DFT results

1. face-centered cubic Al (110)/trigonal CaI₂ (0001) interface: r2SCAN+rVV10 (remark: this method failed a lab check: work of separation) work of separation 0.229 J/m²